compound	symmetry	functional	result
Hf3Se2S4	C2/m	the study of doping limits (r2SCAN+rVV10, against HSE06's band edges)	n-type doping limit below the conduction-band bottom -0.89 eV
GaZn2CuTe4	I-42m	the study of doping limits (r2SCAN, against HSE06's band edges)	n-type doping limit below the conduction-band bottom 0.82 eV; p-type doping limit above the valence-band top 0.08 eV
Sn5O6	P21/c	the study of doping limits (r2SCAN+rVV10, against HSE06's band edges)	n-type doping limit below the conduction-band bottom -0.18 eV; p-type doping limit above the valence-band top 0.02 eV